DFT results

At the r2SCAN meta-GGA level, YAgAl4Ge2 in R-3m shows a stiffness coefficient c11 of 161 GPa, a stiffness coefficient c12 of 57.8 GPa, a stiffness coefficient c13 of 43.9 GPa, a stiffness coefficient c33 of 156 GPa, a stiffness coefficient c44 of 49.4 GPa and a stiffness coefficient c14 of 12.0 GPa.
At the r²SCAN+rVV10 level, Cu3AlTe4 in I-42m shows a stiffness coefficient c11 of 69.9 GPa, a stiffness coefficient c12 of 57.7 GPa, a stiffness coefficient c13 of 55.8 GPa, a stiffness coefficient c33 of 76.9 GPa, a stiffness coefficient c44 of 21.0 GPa and a stiffness coefficient c66 of 20.1 GPa.
At the r2SCAN meta-GGA level, CaAu2In3 in Pmc21 shows a stiffness coefficient c44 of 15.4 GPa and a stiffness coefficient c55 of 24.6 GPa.
At the r2SCAN meta-GGA level, manganese monogermanide in P6/mmm shows a stiffness coefficient c11 of 276 GPa, a stiffness coefficient c12 of 87.3 GPa, a stiffness coefficient c13 of 48.3 GPa, a stiffness coefficient c33 of 238 GPa and a stiffness coefficient c44 of 67.2 GPa.
At the r2SCAN meta-GGA level, MgMnScS4 in C2/c shows a stiffness coefficient c11 of 93.5 GPa, a stiffness coefficient c12 of 66.2 GPa, a stiffness coefficient c13 of 58.2 GPa, a stiffness coefficient c22 of 93.5 GPa, a stiffness coefficient c23 of 59.9 GPa and a stiffness coefficient c33 of 93.5 GPa.
According to r2SCAN meta-GGA, AgNbS3 in Cmcm has a stiffness coefficient c44 of 49.9 GPa, a stiffness coefficient c55 of 54.5 GPa and a stiffness coefficient c66 of 8.6 GPa.
At the r2SCAN meta-GGA level, Ba2GaAl4Si3 in P-4m2 shows a stiffness coefficient c11 of 87.1 GPa, a stiffness coefficient c12 of 51.2 GPa, a stiffness coefficient c13 of 38.9 GPa, a stiffness coefficient c33 of 112 GPa, a stiffness coefficient c44 of 50.3 GPa and a stiffness coefficient c66 of 33.7 GPa.
At the r2SCAN meta-GGA level, Ta2CAs in P63/mmc shows a stiffness coefficient c11 of 371 GPa, a stiffness coefficient c12 of 129 GPa, a stiffness coefficient c13 of 172 GPa, a stiffness coefficient c33 of 411 GPa and a stiffness coefficient c44 of 181 GPa.
According to r²SCAN+rVV10, C2H6CsF2Ga in C2/c has a stiffness coefficient c44 of 4.3 GPa, a stiffness coefficient c55 of 5.9 GPa, a stiffness coefficient c66 of 2.5 GPa, a stiffness coefficient c15 of 3.3 GPa, a stiffness coefficient c25 of 0.3 GPa and a stiffness coefficient c35 of -1.4 GPa.
According to r2SCAN meta-GGA, Sc2CoNi in P4/mmm has a stiffness coefficient c11 of 184 GPa, a stiffness coefficient c12 of 64.1 GPa, a stiffness coefficient c13 of 67.4 GPa, a stiffness coefficient c33 of 195 GPa, a stiffness coefficient c44 of 60.1 GPa and a stiffness coefficient c66 of 67.8 GPa.
According to r2SCAN meta-GGA, Li4Sr3Si2N6 in C2/m has a stiffness coefficient c44 of 64.5 GPa, a stiffness coefficient c55 of 81.0 GPa, a stiffness coefficient c66 of 80.3 GPa, a stiffness coefficient c15 of 9.7 GPa, a stiffness coefficient c25 of 2.7 GPa and a stiffness coefficient c35 of 27.5 GPa.
At the r2SCAN meta-GGA level, FeCo3 in P-1 shows a stiffness coefficient c45 of 16.8 GPa, a stiffness coefficient c46 of -10.1 GPa and a stiffness coefficient c56 of -9.1 GPa.
According to r²SCAN+U, SrBiMnSbO6 in Pc has a stiffness coefficient c46 of 0.4 GPa.
At the r²SCAN+U level, Mn2FeSnO6 in P1 shows a stiffness coefficient c24 of -2.2 GPa, a stiffness coefficient c25 of -12.4 GPa, a stiffness coefficient c26 of -3.7 GPa, a stiffness coefficient c34 of -14.8 GPa, a stiffness coefficient c35 of -11.3 GPa and a stiffness coefficient c36 of -2.2 GPa.
According to r2SCAN meta-GGA, Ta5Nb6Pt in Immm has a stiffness coefficient c11 of 254 GPa, a stiffness coefficient c12 of 155 GPa, a stiffness coefficient c13 of 174 GPa, a stiffness coefficient c22 of 281 GPa, a stiffness coefficient c23 of 158 GPa and a stiffness coefficient c33 of 273 GPa.
At the r2SCAN meta-GGA level, HfTiN in C2/m shows a stiffness coefficient c44 of 110 GPa, a stiffness coefficient c55 of 74.7 GPa, a stiffness coefficient c66 of 130 GPa, a stiffness coefficient c15 of 66.2 GPa, a stiffness coefficient c25 of -12.8 GPa and a stiffness coefficient c35 of -34.3 GPa.